{"compound": "La3SnSb2", "space_group": "Immm", "method": "r2SCAN+rVV10", "tin 5p band centre (filled states only, Fermi level at zero) [eV]": -0.84, "5s-projected electron count per Sb site in the occupied bands": 1.5, "antimony 5s band centre (filled states only, Fermi level at zero) [eV]": -8.37, "5p-projected electron count per Sb site in the occupied bands": 3.8, "antimony 5p band centre (filled states only, Fermi level at zero) [eV]": -1.58}
{"compound": "Li₇Mn₄Te₈", "space_group": "P3m1", "system": "double counting: fixed, bands: r2scan, kelvin: 600", "method": "r2SCAN+DMFT at 600 K with a fixed double counting, paramagnetic", "DMFT-calculated electronic gap of the paramagnet [eV]": 0.0, "maximum single-axis long-lived local moment of the paramagnetic phase from DMFT [Bohr magnetons]": 4.55, "largest instantaneous local magnetic moment along one axis from DMFT [Bohr magnetons]": 4.59}
{"compound": "AlB2P3", "space_group": "P3m1", "system": "+1.5% uniaxial strain along [0001]", "method": "r²SCAN", "remark": "without LO-TO splitting", "highest phonon wavenumber at q = 0 (without LO–TO splitting) [cm⁻¹]": 742}
{"compound": "CeLa₂Na₃Te₆", "space_group": "C2/m", "method": "r2SCAN+rVV10", "computed direct band gap [eV]": 1.03, "computed band gap including spin-orbit coupling [eV]": 0.97}
{"compound": "Sc3IrCu", "space_group": "Cmcm", "method": "r²SCAN", "bulk elastic modulus [GPa]": 96}
{"compound": "Br₃Cs₄Si", "space_group": "I4̄3m", "method": "r²SCAN", "ΔHf [eV/atom]": -1.53}
{"compound": "CdInPTe", "space_group": "R3m", "method": "SCAN+rVV10", "ΔHf [eV/atom]": -0.31}
{"compound": "TlCuScS3", "space_group": "P21/m", "method": "r²SCAN", "absorptive part of the interband relative permittivity at 0.5 eV": 16, "absorptive part of the interband relative permittivity at 0.75 eV": 5.6, "absorptive part of the interband relative permittivity at 1 eV": 3.4, "absorptive part of the interband relative permittivity at 1.25 eV": 2.1, "absorptive part of the interband relative permittivity at 1.5 eV": 1.2, "absorptive part of the interband relative permittivity at 2 eV": 2.0}
{"compound": "CuNi₃O₄", "space_group": "Cmmm", "method": "r2SCAN+U", "E_hull [meV atom⁻¹]": 48, "density ρ [g/cm³]": 6.79}
{"compound": "oxygen", "space_group": "P4₂/mnm", "method": "r2SCAN+rVV10 shifted to the HSE06 gap", "static index of refraction (electronic only)": 1.47, "electronic dielectric constant": 2.15, "n(589 nm)": 1.49, "zero-frequency electronic birefringence Δn(0)": 0.052, "birefringence (λ = 589 nm)": 0.032, "Abbe no.": 27, "experiment": "O2 (solid): refractive index 1.25 (4 K)"}
{"compound": "Lu₇Te", "space_group": "Cmcm", "method": "r²SCAN", "average net Bader charge per Lu atom [e]": 0.25, "average net Bader charge per Te atom [e]": -1.74}
{"compound": "CuLa₂Rh₄Sn₃", "space_group": "P4̄m2", "system": "neutral Sn vacancy defect (4-fold site), 30-atom supercell", "method": "r²SCAN", "D(E) averaged from about 0.4 eV below to about 0.4 eV above EF [states/eV per atom]": 0.533}